Simulation summary

- KCu3Se2 [C2/m]: r²SCAN cell volume 471.4 Å³, number of formula units Z 4
- Ta-Ru-Ag-Al compound TaRuAgAl [F$\bar{4}$3m]: PET-OMAD-S (machine-learned potential) unit cell volume 246.6 Å³, number of formula units Z 4
- La-Ga-Al compound LaGa$_2$Al$_2$ [I4/mmm]: r²SCAN unit cell volume 202.7 Å³, number of formula units Z 2
- Y-Rh compound YRh [P6$_3$/mmc]: HSE06 unit cell volume 87.75 Å³, number of formula units Z 2
- AgBC$_4$N$_4$ [P$\bar{4}$3m]: r²SCAN volume of the conventional unit cell 189.5 Å³, number of formula units Z 1
- K-Bi compound KBi$_2$ [P4/nmm]: r2SCAN+rVV10 volume of the conventional unit cell 252.7 Å³, number of formula units Z 2
- KTl2NbSe4 [I-42m]: PET-MAD-S 1.6 (machine-learned potential) unit-cell volume (Z = 2) 508.1 Å³
- 2-MnP$_4$ [P$\bar{1}$]: r²SCAN unit-cell volume 145.0 Å³, number of atoms in the cell 10, volume per atom 14.50 Å³
- LaAg$_2$SbO$_2$Se$_2$ [P4mm]: r²SCAN unit-cell volume 153.2 Å³, number of formula units Z 1, volume per atom 19.15 Å³
- Ag2Al2STe3 [C2]: HSE06 cell volume V 450.6 Å³, number of atoms in the cell 16
- barium strontium titanium oxide BaSr$_2$TiO$_5$ [P4/ncc]: r2SCAN+U unit cell volume (36 atoms) 573.1 Å³, volume per atom 15.92 Å³
- strontium zinc phosphide Sr$_3$Zn$_2$P$_4$ [C2/m]: GAM unit cell volume (Z = 2) 422.1 Å³, volume per atom 23.45 Å³